{"compound": "tetragonal Y2Cu3Zn5", "space_group": "P-4m2, no. 115", "method": "r²SCAN", "real part of the dielectric function at 633 nm": -14, "Im(ε) at 633 nm": 8.1}
{"compound": "La3Cu4Sn2Ge2", "space_group": "Immm", "method": "r²SCAN", "real part of the dielectric function at 633 nm": 6.9, "Im(ε) at 633 nm": 20}
{"compound": "rhombohedral ScCu4ZnGa2", "space_group": "R-3m, no. 166", "method": "r²SCAN", "real part of the dielectric function at 633 nm": -6.8, "Im(ε) at 633 nm": 12}
{"compound": "cubic MnIrPd6", "space_group": "Fm-3m, no. 225", "method": "r²SCAN", "real part of the dielectric function at 633 nm": -14, "Im(ε) at 633 nm": 16}